Calculations on ScPS4 (scandium thiophosphate) in #2 (at 300 kelvin) with r2SCAN+rVV10 yield a cubic forces at classical thermal displacements percent of harmonic of 17, a four phonon percent of heat carrying phonons scattering of 6 and a tunnelling percent of conductivity of 5.
Calculations on TiTeSe4 in #74 with r2SCAN+rVV10 yield an energy above hull of 25 meV/atom, a cohesive energy of 3.67 eV/atom, a density of 5.28 g/cm³ and a formation energy with spin-orbit coupling of -0.627 eV/atom.
Calculations on RhPt2Cu in #139 with r2SCAN yield a states at the Fermi level per eV per atom of its element (Rh 4d) of 1.74, a states at the Fermi level per eV per atom of its element (Pt 5d) of 0.93 and a states at the Fermi level per eV per atom of its element (Cu 3d) of 0.24.
Calculations on α-MgPd3 in I4/mmm with r2SCAN yield a resistivity at 300 K (a) of 15 μΩ cm and a resistivity at 300 K (c) of 29 μΩ cm.
Calculations on N_i in a-Hf12.5Al25O62.5 with HSE06 (remark: this method missed its lab check; a learned potential made the glass) yield a standard deviation over sites of the vertical level above valence band (charge -3 to -2) of 0.33 eV.
Calculations on Zr2Fe3Ni in #166 with SevenNet-l3i5 (machine-learned potential) (remark: not the ground state) yield a formation energy of -0.3 eV per atom.
Calculations on Cs2NiTeS2 in #11 with HSE06 yield a calculated band gap of 2.1 eV.
Calculations on SrCF in C2/m with PET-MAD-S 1.6 (machine-learned potential) yield a lowest optical phonon at the zone centre (negative if imaginary) of 78.96 cm⁻¹.
Calculations on Sc2(HPO3)3 in #176 with r2SCAN yield a hole mass (in the ab plane) of 33 m_e and a hole mass (along c) of 12 m_e.
With r2SCAN, we obtain for Sr2LaIrO6 in #148 a rms displacement along one axis at 0 K (Sr) of 0.044 Å, a rms displacement along one axis at 0 K (La) of 0.033 Å, a rms displacement along one axis at 0 K (Ir) of 0.026 Å and a rms displacement along one axis at 0 K (O) of 0.063 Å.
With r2SCAN, we obtain for YAuGeS3 in #62 (at 300 kelvin) a frequency below which heat is carried (50%) of 48 cm-1 and a frequency below which heat is carried (90%) of 217 cm-1.
Calculations on AlInTa2O8 in #8 with PBEsol yield a hole mass (harmonic mean over directions) of 2.853 m_e.